{"compound": "Ag5CuSe4", "space_group": "Immm", "method": "r2SCAN", "ħω_p [eV]": 3.68, "RMS Fermi velocity [×10⁵ m/s]": 5.00, "interconnect figure of merit ρλ [×10⁻¹⁶ Ω m²]": 20.5, "ω_p,min [eV]": 2.52, "maximum Drude plasma frequency [eV]": 4.51, "product of resistivity and electron mean free path along the most favourable axis [×10⁻¹⁶ Ω m²]": 15.0}